First-principles data

compound; symmetry; functional; reflectance (450 nm) [%]; reflectance (550 nm) [%]; reflectance (633 nm) [%]; reflectance (650 nm) [%]
Rh2GaAl8; C2/m; r2SCAN; 62; 59; 60; 60
Pd2Pt3Cu; C2/c; r2SCAN; 69; 73; 76; 76
Y2ScPd2; P4/mbm; r2SCAN; 42; 55; 59; 60
Sr2Ag2Zn15; R-3m; r2SCAN; 69; 70; 68; 69